{"compound": "MgCuAs", "space_group": "P4/nmm", "system": "CB electrons", "method": "HSE06 + spin-orbit coupling", "Seebeck coefficient (1e+18 cm⁻³ doping, 600 K) [μV/K]": 76, "Seebeck coefficient (1e+19 cm⁻³ doping, 600 K) [μV/K]": -119, "Seebeck coefficient (1e+20 cm⁻³ doping, 600 K) [μV/K]": -155, "Seebeck coefficient (1e+21 cm⁻³ doping, 600 K) [μV/K]": -55}
{"compound": "CsAuO", "space_group": "I4/mmm", "method": "r2SCAN+rVV10", "single-axis rms displacement u_rms (Cs, 0 K) [angstrom]": 0.046, "single-axis rms displacement u_rms (Au, 0 K) [angstrom]": 0.038, "single-axis rms displacement u_rms (O, 0 K) [angstrom]": 0.062}
{"compound": "PdSn5O12", "space_group": "P2/m", "method": "r2SCAN meta-GGA", "theoretical density [g cm⁻³]": 6.95, "E_hull (compound itself excluded from the hull) [meV/atom]": 14, "E_coh [eV per atom]": 4.65}
{"compound": "La2AgGa3Al4", "space_group": "P-4m2", "method": "r2SCAN meta-GGA", "remark": "metallic, and in good metals electrons carry most of the heat", "bulk-to-shear modulus ratio": 1.75, "longitudinal sound velocity [km/s]": 4.94, "transverse sound velocity [km/s]": 2.82, "Debye velocity [km/s]": 3.13, "θ_Debye [K]": 340, "theoretical minimum κL [W/mK]": 0.79}
{"compound": "Mg3Si2As4", "space_group": "C2/c", "method": "r2SCAN meta-GGA", "bulk-to-shear modulus ratio": 1.75, "longitudinal sound velocity [km/s]": 5.13, "transverse sound velocity [km/s]": 2.92, "Debye velocity [km/s]": 3.25, "θ_Debye [K]": 354, "theoretical minimum κL [W/mK]": 0.82}
{"compound": "CsRbAgSb", "space_group": "P21/m", "system": "neutral V_Rb, 32-atom host supercell, chemical potentials taken from the elemental phases", "method": "HSE06 hybrid DFT", "remark": "doubtful: it includes the strain energy of another functional's geometry", "E_f [eV]": 1.7}
{"compound": "CaYCuAl", "space_group": "F-43m", "method": "PET-OMat-S (machine-learned potential)", "cell volume per atom [A^3/atom]": 23}
{"compound": "Ag2SnF8", "space_group": "C2/m", "method": "r2SCAN+rVV10", "theoretical density [g cm⁻³]": 5.39, "E_hull (compound itself excluded from the hull) [meV/atom]": 31, "E_coh [eV per atom]": 3.47}
{"compound": "ScCuZnP2", "space_group": "P3m1", "method": "HSE06 hybrid DFT", "cell volume per atom [A^3/atom]": 16}
{"compound": "diamond-cubic Ge", "space_group": "Fd-3m", "system": "Mo_Ge, in the growth limit that most favours this defect", "method": "r2SCAN with HSE06 band edges", "remark": "further charges may be stable", "formation energy with the Fermi level at midgap [eV]": 3.00}
{"compound": "Mg2Zn2SSe3", "space_group": "P-421m", "method": "DFT-LDA", "enthalpy of formation [eV per atom]": -1.0}
{"compound": "SrAu2Zn2In", "space_group": "P-3m1", "method": "r2SCAN meta-GGA", "resistivity × MFP, worst axis [×10⁻¹⁶ Ω m²]": 34.1}
{"compound": "ZnPdF4", "space_group": "C2/c", "method": "r2SCAN meta-GGA", "electron effective mass [m_e]": 7.40}
{"compound": "BaSO4", "space_group": "Pnma", "system": "at a temperature of 300 K", "method": "r2SCAN meta-GGA", "100 × F_cubic/F_harmonic at classical thermal displacements": 13}
{"compound": "rhombohedral KNbO3", "space_group": "R3m", "system": "+2% biaxial strain in the (0001) plane", "method": "r2SCANh", "calculated minimum direct energy gap [eV]": 4.644}
{"compound": "CuAlSeS", "space_group": "Cc", "method": "r2SCAN meta-GGA", "electric field gradient Vzz at Cu [×10²¹ V/m²]": 1.75, "EFG asymmetry parameter η at the Cu site": 0.55, "size of the Cu NMR quadrupolar coupling CQ [MHz]": 9.31, "maximum copper nuclear quadrupole resonance (NQR) frequency [MHz]": 4.88, "electric field gradient Vzz at Al [×10²¹ V/m²]": -0.35, "EFG asymmetry parameter η at the Al site": 0.35}
{"compound": "Ca2Ge7O16", "space_group": "P-4b2", "system": "Si_i", "method": "r2SCAN, against HSE06's band edges", "donor level below the CBM [eV]": 1.93, "min(ET − EV, EC − ET) for the deepest defect level [eV]": 1.93}
{"compound": "Na5CoO2S", "space_group": "P4/mmm", "system": "(100) surface, ending in Na2S over Na3CoO2, from the bulk band edges", "method": "r2SCAN meta-GGA", "surface ionisation energy [eV]": 2.5}
{"compound": "ZnWN2", "space_group": "P63mc", "system": "hole transport", "method": "r2SCAN + spin-orbit coupling", "remark": "The undoped crystal's own electrons and holes change the coefficient by 10 μV/K or more up to 10¹⁹ per cm³ at 300 K, up to 10²⁰ at 600 K and up to 10²⁰ at 900 K, and the second set's often at heavier doping and lower temperature too. Those values, of which some even have their sign reversed, hang on the overlap, and on giving electrons and holes the same relaxation time. r2SCAN can close a real gap. HSE06 gives these bands a gap of 0.35 eV", "maximum S²σ/τ at 900 K [×10¹⁰ W/(m K² s)]": 12}
{"compound": "TiSi2O6", "space_group": "C2", "method": "r2SCAN meta-GGA", "cell volume per atom [A^3/atom]": 14}
{"compound": "Mn6Ga5", "space_group": "P63/mmc", "method": "r2SCAN meta-GGA", "avg. Bader charge (Mn) [e]": 0.34, "avg. Bader charge (Ga) [e]": -0.41}
{"compound": "Ti4NiAg", "space_group": "P4/mmm", "method": "optB86b-vdW", "DOS near EF (about ±0.4 eV) [states/eV per atom]": 0.801}
{"compound": "Sr3O(CO4)", "space_group": "I4/mcm", "system": "N_O, 16l site at (0.12, 0.62, 0.33)", "method": "r2SCAN with HSE06 band edges", "transition level ε(+2/+1) measured from the VBM [eV]": 1.03, "transition level ε(+2/+1) measured down from the CBM [eV]": 5.55, "transition level ε(+1/0) measured down from the CBM [eV]": 5.48, "transition level ε(0/-1) measured from the VBM [eV]": 2.32, "transition level ε(0/-1) measured down from the CBM [eV]": 4.27}
{"compound": "BaSnOS", "space_group": "Pbcm", "method": "r2SCAN+rVV10", "slope of Eg versus pressure [meV/GPa]": -72.6, "calculated volume deformation potential of the band gap aV [eV]": 2.06, "calculated logarithmic volume derivative of the minimum direct bandgap [eV]": 2.22, "bulk modulus [GPa]": 28.4}